orthorhombic CsMgFeS₃ [Cmcm] / r2SCAN+rVV10 / volume of the conventional unit cell (24 atoms): 592.6 Å³
orthorhombic Tl₂NiO₄ [Ima2] / r2SCAN+U / volume of the conventional unit cell (Z = 4): 390.0 Å³ / volume per atom: 13.93 Å³
trigonal ZrHfMo₄N₆ [P3̄m1] / SevenNet-0 (machine-learned potential) / volume of the conventional unit cell: 129.1 Å³ / number of atoms in the cell: 12 / volume per atom: 10.76 Å³
MgTi2Ir [Fm-3m] / PET-OMAD-S (machine-learned potential) / volume of the conventional unit cell: 248.9 Å³ / number of atoms in the cell: 16
tetragonal La₄Pb₃GeO₄ [I4mm] / GAM / volume of the conventional unit cell: 600.8 Å³ / number of formula units Z: 2 / volume per atom: 25.03 Å³
triclinic HfZr₂Se₃S₃ [P1] / HSE06+D3 / volume of the conventional unit cell (Z = 1): 220.7 Å³
trigonal MgHgSeTe [P3m1] / PBEsol / volume of the conventional unit cell (4 atoms): 123.6 Å³ / volume per atom: 30.91 Å³
monoclinic NaB₂H₇ [C2] / r2SCAN / volume of the conventional unit cell: 177.4 Å³ / number of atoms in the cell: 20 / volume per atom: 8.870 Å³